First-principles data

DFT (PBEsol) gives NiZnAl10Ge2 (I4mm) a unit-cell volume of 443.0 Å³, a number of formula units Z of 2 and a volume per atom of 15.82 Å³.
r2SCAN meta-GGA predicts that orthorhombic La2Pd5Ga4 (Fmmm) has a unit cell volume (44 atoms) of 853.6 Å³.
r2SCAN meta-GGA predicts that cubic perovskite CaTiO3 has a volume of the unit cell of 57.15 Å³ and a number of atoms in the cell of 5.
MACE-MPA-0 (machine-learned potential) predicts that orthorhombic Mn4PdFe (Amm2) has a cell volume V of 145.9 Å³, a number of atoms in the cell of 12 and a volume per atom of 12.16 Å³.